Computed values

Compound	Space group	Method	Remark	Result
Ir3Mo2V	Pmmm	r2SCAN	metallic, and in good metals electrons carry most of the heat	Pugh ratio (K/G) 1.92; longitudinal elastic wave velocity (vl) 5.88 km s⁻¹; shear-wave speed cs 3.26 km s⁻¹; mean sound velocity vm 3.63 km s⁻¹; TD 444 K; κph,min 1.2 W m⁻¹ K⁻¹
O12TeY6	R-3	the Bethe-Salpeter equation (on r2SCAN's bands)	-	Eb^BSE (lowest singlet exciton) 0.630 eV; energy of the lowest singlet exciton relative to the lowest triplet 272.0 meV; E(first non-dark singlet) − E(S1) 103 meV; energy separation from S1 to the first bright excitonic state 113 meV